Simulation summary

[r2SCAN+rVV10 with HSE06 band edges] CaWO₄(112)/BaNiF₆(101̄0) junction: valence band offset of CaWO₄ with respect to BaNiF₆ = 2.18 eV, conduction band offset of CaWO₄ with respect to BaNiF₆ = 3.78 eV
[r2SCAN] ScCa₂F₇ (P2₁/c, no. 14): elastic modulus c44 = 40.5 GPa, elastic modulus c55 = 42.5 GPa, elastic modulus c66 = 46.5 GPa, elastic modulus c15 = -6.1 GPa, elastic modulus c25 = -1.3 GPa, elastic modulus c35 = -2.6 GPa
[r2SCAN with HSE06 band edges] Li2Pt(IO3)6 (P3), N on O's site, site 3d at 0.53 0.39 0.32, in equilibrium with the phases into which the crystal would decompose: formation energy (EF = Eg/2) = 4.42 eV
[PBEsol] IrW3O8 (Immm): elastic Debye temperature θD = 458.7 K
[r2SCAN+rVV10] UCuCsSe₃ (Cmcm, no. 63): site-resolved magnetic moment (Cu) = -0.05 μ_B, site-resolved magnetic moment (U) = 2.01 μ_B
[r2SCAN] AlRb₃O₃ (C2/m, no. 12): hull distance = 0.0 meV per atom, E_coh = 4.16 eV/atom, crystallographic density Dx = 4.04 g cm⁻³
[r2SCAN] Sc7Rh3 (P63mc): DOS at EF = 0.63 per eV per atom
[HSE06] ordered CsGe₀.₅Si₀.₅ (I4̄c2, no. 120): calculated electronic band gap = 1.6 eV